PBEsol gives MnFeCo2As2 (space group Pmc21) a volume of 12.1 Å³/atom.
HSE12s gives FeIrNiGa (space group No. 216) (remark: doubtful) a volume of 13.4 Å³/atom.
r2SCAN gives La₂Cr₂Ge₂N (space group No. 12) a volume of 19.3 Å³/atom.
r2SCAN gives Mg₈PtAu₂ (space group No. 12) a volume of 19.2 Å³/atom.